ZrHfSiO6 (I4mm)
functional: r2SCAN
volume of the conventional unit cell: 178.6 Å³
number of formula units Z: 2
volume per atom: 9.920 Å³

Ca4PBiO (I4mm)
functional: r2SCAN
unit-cell volume (14 atoms): 343.0 Å³
volume per atom: 24.50 Å³

TlCuPu2S4 (Cmcm)
functional: r2SCAN
unit-cell volume: 772.5 Å³
number of atoms in the cell: 32

Bi2Na2O2SSe (P4mm)
functional: PET-OMAD-S+D3(BJ) (machine-learned potential)
cell volume V: 144.4 Å³
number of atoms in the cell: 8

CeMg2Si2-type Pd2BaAs2
functional: r2SCAN
volume of the unit cell (5 atoms): 111.4 Å³
volume per atom: 22.27 Å³

Co4MgY (F-43m)
functional: r2SCAN
cell volume (Z = 4): 345.8 Å³
volume per atom: 14.41 Å³

InAuPd2 (P4/mmm)
functional: PBEsol
volume of the conventional unit cell: 64.96 Å³
number of atoms in the cell: 4

Y3Al (Pm-3m)
functional: PET-MAD-S 1.6 (machine-learned potential)
volume of the conventional unit cell: 109.0 Å³
number of formula units Z: 1

Al5Mo (P6_322)
functional: PBEsol
unit cell volume (Z = 2): 182.0 Å³

half-Heusler niobium iron antimonide
functional: B3LYP
unit-cell volume: 211.8 Å³
number of formula units Z: 4

YLiI4 (P2/m)
functional: r²SCAN+D4
volume of the conventional unit cell: 227.0 Å³
number of formula units Z: 1
volume per atom: 37.84 Å³

Al2Ru2Si (I4mm)
functional: r2SCAN
unit cell volume: 131.5 Å³
number of atoms in the cell: 10
volume per atom: 13.15 Å³